Computed values

ferroelectric orthorhombic hafnia, yttrium–zirconium complex (Y_Hf–Zr_Hf) / HSE06 / transition level above valence band (+1/0): 0.47 eV / transition level below conduction band (+1/0): 5.62 eV / transition level above valence band (0/-1): 0.57 eV / transition level below conduction band (0/-1): 5.51 eV